Calculated properties

With SevenNet-0 (machine-learned potential), we obtain for Bi2 Ca1 O4 (No. 12) a unit cell volume of 251.9 Å³ and a number of formula units Z of 2.

Calculations on Hf1 N3 V1 W1 (No. 44) with PBEsol yield a unit-cell volume of 125.6 Å³, a number of atoms in the cell of 12 and a volume per atom of 10.47 Å³.

Calculations on Ag2 Fe1 Mn1 Ni4 O24 P6 Pd2 (No. 5) with r²SCAN+U yield a unit cell volume (Z = 2) of 892.8 Å³.

With PET-MAD-S 1.6+D3(BJ) (machine-learned potential), we obtain for Cd2 Hg3 S1 Te4 (No. 160) a volume of the unit cell (hexagonal axes) of 981.6 Å³ and a number of formula units Z of 3.